Calculated properties

[r²SCAN] orthorhombic Sc6MgMn2 (space group Immm): energy above hull = 72 meV/atom, cohesive energy = 3.58 eV/atom, states at Fermi level = 0.96 per eV per atom, unenhanced Sommerfeld coefficient = 20.34 mJ/(mol K²), density = 3.33 g/cm³
[r²SCAN] tetragonal MnAuAl2 (space group P4/mmm): energy above hull = 118 meV/atom, cohesive energy = 3.76 eV/atom, states at Fermi level = 0.31 per eV per atom, unenhanced Sommerfeld coefficient = 2.96 mJ/(mol K²), density = 8.51 g/cm³, formation energy with spin-orbit coupling = -0.311 eV/atom
[PBEsol+DMFT] CoCuSn2 (space group P-6m2), (11-20) surface, 6.0 Å film: electronic heat capacity coefficient γ = 10.704 mJ/(mol K²)
[PET-MAD, harmonic, at constant volume, on a structure that the potential relaxed and DFT didn't] orthorhombic BaCu3SbO5 (space group P222_1): harmonic heat capacity at 298 K by a learned potential = 202 J/(mol K)
[r²SCAN] MgGaSn2 (space group P4/mmm): energy above hull = 182 meV/atom, cohesive energy = 2.69 eV/atom, states at Fermi level = 0.39 per eV per atom, unenhanced Sommerfeld coefficient = 3.68 mJ/(mol K²), density = 5.90 g/cm³, formation energy with spin-orbit coupling = 0.078 eV/atom
[PBEsol+DMFT] trigonal Ru2Pt7 (space group P-31m): electronic heat capacity coefficient γ = 37.044 mJ/(mol K²)
[r²SCAN] KLaP2S6 (space group P21/c): isochoric heat capacity (50 K) = 64 J/(mol K), isochoric heat capacity (100 K) = 130 J/(mol K), isochoric heat capacity (200 K) = 189 J/(mol K), isochoric heat capacity (298 K) = 215 J/(mol K), isochoric heat capacity (600 K) = 239 J/(mol K), isochoric heat capacity (1000 K) = 246 J/(mol K)
[PBEsol+DMFT] orthorhombic CuVO3 (space group Cmcm): electronic heat capacity coefficient γ = 28.520 mJ/(mol K²)
[r²SCAN] orthorhombic La3Cu2Sn7 (space group Cmmm): energy above hull = 36 meV/atom, cohesive energy = 4.09 eV/atom, states at Fermi level = 0.42 per eV per atom, unenhanced Sommerfeld coefficient = 11.8 mJ/(mol K²), density = 7.44 g/cm³, formation energy with spin-orbit coupling = -0.559 eV/atom
[r²SCAN] orthorhombic Y3Cu4Zn4 (space group Immm): energy above hull = 50 meV/atom, cohesive energy = 3.36 eV/atom, states at Fermi level = 0.74 per eV per atom, unenhanced Sommerfeld coefficient = 19.1 mJ/(mol K²), density = 6.68 g/cm³
[PET-OMAD-S (machine-learned potential)] NbPt3 (space group Pm-3m): lowest optical phonon at the zone centre (negative if imaginary) = 101.2 cm⁻¹, mean linear thermal expansion coefficient at 300 K = 7.434 10⁻⁶/K, mean Grüneisen parameter at 300 K = 2.112, heat capacity at constant pressure at 300 K = 98.20 J/(mol K), entropy at 298.15 K = 160.72 J/(mol K)
[r²SCAN] tetragonal Mg3NiPt12 (space group P4/mmm): energy above hull = 5 meV/atom, cohesive energy = 5.36 eV/atom, states at Fermi level = 0.90 per eV per atom, unenhanced Sommerfeld coefficient = 33.9 mJ/(mol K²), density = 17.19 g/cm³, formation energy with spin-orbit coupling = -0.468 eV/atom
[PBEsol+DMFT] orthorhombic Pt2CoSi (space group Fmmm): electronic heat capacity coefficient γ = 24.796 mJ/(mol K²)
[r²SCAN+U] rhombohedral CaMn(BO3)2 (space group R-3): isochoric heat capacity (50 K) = 12 J/(mol K), isochoric heat capacity (100 K) = 49 J/(mol K), isochoric heat capacity (200 K) = 113 J/(mol K), isochoric heat capacity (298 K) = 153 J/(mol K), isochoric heat capacity (600 K) = 210 J/(mol K), isochoric heat capacity (1000 K) = 233 J/(mol K)
[r²SCAN+rVV10, quasi-harmonic to first order, at constant pressure, with the electrons' part, if any] orthorhombic CuGeAsTe (space group Pca2_1): heat capacity at constant pressure at 300 K by r2SCAN = 95.6 J/(mol K)
[r²SCAN] orthorhombic Ti2VSbN (space group Cmcm): energy above hull = 80 meV/atom, cohesive energy = 5.25 eV/atom, states at Fermi level = 0.55 per eV per atom, unenhanced Sommerfeld coefficient = 6.50 mJ/(mol K²), density = 6.44 g/cm³, formation energy with spin-orbit coupling = -0.975 eV/atom